Calculated properties

formula & space group & experimental value & theory & result \\
\hline
LuMnO3 & P63cm & ordered moment = 3.7 μB (hexagonal YMnO3 type, for Mn, neutron diffraction) & rVV10 & spin moment at the Mn site 3.03 μ_B \\
MgCd$_{3}$Te$_{4}$ & I-42m & - & r2SCAN+rVV10 and r2SCAN & band center of the strongest IR absorption 247 cm-1; intensity of the strongest infrared line 381 km/mol; total intensity of the IR-active modes 1226 km/mol; ω$_{LO}$,max 264 cm-1 \\